Calculated properties

DFT-PBEsol predicts that the Ba4PdCuZn2 (11-20) surface (P-6m2, No. 187) (11.2 Å film) has a γ_surf of 0.56 J m-2. DFT-r2SCAN gives ScRhCuAu (Pmmm, No. 47) a real dielectric function ε1(633 nm) of 6.0 and an imaginary part of the dielectric constant at a wavelength of 633 nm of 39. DFT-r2SCAN predicts that Mg4Pd2Sn5 (P2/m, No. 10) has an elastic tensor component C44 of 21.1 GPa, an elastic tensor component C55 of 21.2 GPa, an elastic tensor component C66 of 18.7 GPa, an elastic tensor component C15 of -2.6 GPa, an elastic tensor component C25 of -3.2 GPa and an elastic tensor component C35 of -0.4 GPa. DFT-r2SCAN predicts that Ir3InB2 (P-62m, No. 189) has a total magnetic moment per atom of 0.00 μ_B/atom. DFT-r2SCAN gives HfZr2Zn2 (P4/mbm) a reflectance at 450 nm of 36 %, a reflectance at 550 nm of 40 %, a reflectance at 633 nm of 48 % and a reflectance at 650 nm of 49 %. DFT-r2SCAN gives AgScSnSe3 (Cmcm) a shear modulus of elasticity of 20.8 GPa, a tensile modulus of 53.2 GPa, a Poisson ratio of 0.28, a mass per unit volume of 5.60 g/cc, a K of 34.0 GPa and an A^U of 1.6. DFT-r2SCAN gives the Ba8La15WO32 (11-20) surface (R-3m, No. 166) (remark: may be polar) a γ_surf of 0.78 J m-2. DFT-r2SCAN predicts that ScSe4 (P4/mcc) has an electronic density of states near the Fermi level (within about 0.2 eV) of 0.316 states/eV per atom, a polycrystalline shear modulus in the Voigt-Reuss-Hill approximation of 27.70 GPa, a VRH Young's modulus of 67.95 GPa, an elastic stiffness coefficient c11 of 98.64 GPa, an elastic stiffness coefficient c12 of 29.41 GPa and an elastic stiffness coefficient c13 of 11.90 GPa. a hydrogen-like model (on r²SCAN+rVV10's band mass) gives Zn on Al's site in In7AlAs8 (F-43m) (remark: a hydrogen-like estimate) an acceptor CTL w.r.t. VBM of 0.04 eV and a min(ET − EV, EC − ET) for the deepest defect level of 0.04 eV. r²SCAN+U predicts that AgNiFeF6 (P-31c, No. 163) has a vibrational Helmholtz energy A_vib at 50 K of 48 meV per atom, a vibrational Helmholtz energy A_vib at 100 K of 45 meV per atom, a vibrational Helmholtz energy A_vib at 200 K of 31 meV per atom, a vibrational Helmholtz energy A_vib at 298 K of 7 meV per atom, a vibrational Helmholtz energy A_vib at 600 K of -103 meV per atom and a vibrational Helmholtz energy A_vib at 1000 K of -308 meV per atom. DFT-r2SCAN gives MgGa (I41/a, No. 88) a B0 of 57 GPa. DFT-r2SCAN gives NbPd4Al5 (P4/mmm, No. 123) a reflectance trough wavelength of 410 nm and a reflectivity at the dip of 34 %.